Gd2Cu10P7 in P-3m1; r2SCAN; cell volume: 293.4 Å³; number of atoms in the cell: 19
tetragonal Ti₂Nb₂AgCu₅ intermetallic in P4mm, tetragonal; PBEsol; volume of the conventional unit cell: 143.2 Å³; number of formula units Z: 1
B2AlN3 in I-4m2; PBE; conventional cell volume (12 atoms): 88.69 Å³
Cu2PbO2 in C2/c; PBE; unit cell volume: 311.5 Å³; number of atoms in the cell: 20